1. trigonal AgNiPuO6 [No. 163]: r²SCAN+U resistivity times mean free path along worst axis 342 ×10⁻¹⁶ Ω m², spin polarisation of current -27 %